Simulation summary

We ran r²SCAN with the coupling to phonons on Ti5Be3 (P4/mmm) and found that its r2SCAN electronic specific heat coefficient γ, including any spin-orbit correction is 15.56 mJ/(mol K²).
We ran r²SCAN with the coupling to phonons on ZrAs (Fm-3m) and found that its r2SCAN electronic specific heat coefficient γ, including any spin-orbit correction is 4.57 mJ/(mol K²).
We ran Eliashberg theory (on r²SCAN's linear response, with PBEsol's spin-orbit correction) on tetragonal OsMo₄Ta₃Hf₄ (P4/mmm) and found that its r2SCAN electronic specific heat coefficient γ, including any spin-orbit correction is 61.31 mJ/(mol K²), its anisotropic Eliashberg Tc with the r2SCAN functional (incl. SOC correction, if any) is 7.8 K, its r2SCAN electron-phonon coupling constant λ including any spin-orbit correction is 0.90, its superconducting critical temperature Tc (isotropic Migdal–Eliashberg, r2SCAN, with any spin–orbit coupling correction) is 7.5 K, its spread of the SC gap Δ(k) over the FS (r2SCAN, incl. any SOC correction) is 29 % and its clean-limit λL (r2SCAN, SOC-corrected where applicable) is 48 nm.
We ran Eliashberg theory (on r²SCAN's linear response, with PBEsol's spin-orbit correction) on hexagonal Bi₂TcSc₆ (P6̄2m) and found that its r2SCAN electronic specific heat coefficient γ, including any spin-orbit correction is 9.10 mJ/(mol K²), its anisotropic Eliashberg Tc with the r2SCAN functional (incl. SOC correction, if any) is 0.0 K, its λ is 0.21, its Tc (isotropic Migdal–Eliashberg) is 0.0 K, its r2SCAN λ⟨ω²⟩ with spin-orbit correction where applied is 75 meV² and its logarithmic average phonon frequency ω_log in r2SCAN, including any spin-orbit correction is 15.6 meV.